According to DFT-r2SCAN, IrRh<sub>15</sub>Fe<sub>4</sub> (space group P4/mmm, #123) has an iron 3d density of states at the Fermi energy per eV per iron atom of 0.46, a rhodium 4d density of states at the Fermi energy per eV per rhodium atom of 0.86 and an iridium 5d density of states at the Fermi energy per eV per iridium atom of 1.17.